DFT (r2SCAN) run on barium hafnium fluoride (BaHfF6) in #67 finished: modulus of the hafnium nuclear quadrupole coupling e²Qq/h = 1672 MHz, frequency of the uppermost Hf NQR line = 349 MHz